S$_{4}$Sc$_{2}$Zn thiospinel, wavelength: 470, thickness: 400, diameter: 20, bias: 0.8, gap: G0W0, bands: semilocal | AMSET (on r2SCAN's bands) | electron mobility in the photodiode 130.1 cm²/Vs | μ$_{p}$ in the photodiode 31.6 cm²/Vs
BiO$_{3}$Sr [#14], wavelength: 580, thickness: 600, diameter: 10, bias: 0.5, gap: HSE06, bands: semilocal, shift: -0.07 | AMSET (on r2SCAN's bands) (remark: with an input set by hand) | electron mobility in the photodiode 69.2 cm²/Vs | μ$_{p}$ in the photodiode 18.3 cm²/Vs